Computed values

| Compound | Symmetry | Method | Result |
|---|---|---|---|
| Ge3N4 | P31c, #159 | DFT-r2SCAN | mean atoms-in-molecules (AIM) basin volume for Ge 8.5 Å3; mean atoms-in-molecules (AIM) basin volume for N 15.2 Å3 |
| KMnAlO4 (potassium manganese aluminum oxide) | P2/m, #10 | r²SCAN+U | mean atoms-in-molecules (AIM) basin volume for K 18.3 Å3; mean atoms-in-molecules (AIM) basin volume for Mn 6.7 Å3; mean atoms-in-molecules (AIM) basin volume for Al 3.2 Å3; mean atoms-in-molecules (AIM) basin volume for O 14.0 Å3 |
| Tl2ScInF6 (thallium scandium indium fluoride) | R-3, #148 | DFT-r2SCAN | mean atoms-in-molecules (AIM) basin volume for Tl 29.4 Å3; mean atoms-in-molecules (AIM) basin volume for Sc 8.1 Å3; mean atoms-in-molecules (AIM) basin volume for In 25.8 Å3; mean atoms-in-molecules (AIM) basin volume for F 15.4 Å3 |
| BaYb2Mo4O16 (barium ytterbium molybdenum oxide) | C2/c, #15 | DFT-r2SCAN | mean atoms-in-molecules (AIM) basin volume for Ba 24.6 Å3; mean atoms-in-molecules (AIM) basin volume for Yb 11.9 Å3; mean atoms-in-molecules (AIM) basin volume for Mo 9.6 Å3; mean atoms-in-molecules (AIM) basin volume for O 14.1 Å3 |